{"compound": "I-42d AgGaTe2(101)/C2/m HgCdO2(100)", "method": "r2SCAN+rVV10", "W_sep [J/m^2]": 0.609, "minimum distance across the interface d_min [Å]": 1.87, "interfacial dipole shift [eV]": 0.510}
{"compound": "HgMoSe2", "space_group": "No. 160", "method": "r2SCAN+rVV10", "net spin moment [μ_B/atom]": 0.00}
{"compound": "Gd2GaSbO7", "space_group": "No. 74", "method": "r2SCAN meta-GGA", "electric field gradient (EFG) V_zz at gallium nuclei [×10²¹ V/m²]": -5.60, "EFG asymmetry parameter η at the Ga site": 0.61, "Ga quadrupolar coupling magnitude [MHz]": 23.2, "highest nuclear quadrupole resonance frequency of gallium [MHz]": 12.3, "electric field gradient (EFG) V_zz at antimony nuclei [×10²¹ V/m²]": 13.3, "EFG asymmetry parameter η at the Sb site": 0.28}
{"compound": "K3B6O10Br", "space_group": "No. 160", "system": "T = 600 K", "method": "r2SCAN meta-GGA", "lattice thermal conductivity κ_L [W m⁻¹ K⁻¹]": 1.5, "κ_L (isotopically pure) [W m⁻¹ K⁻¹]": 1.5, "phonon thermal conductivity for a grain size of 100 nm [W m⁻¹ K⁻¹]": 1.4, "phonon thermal diffusivity D_ph [mm²/s]": 0.59, "ρc_v [MJ/(m³ K)]": 2.59, "heat-capacity-weighted relative anharmonic linewidth (% of phonon frequency)": 5.3}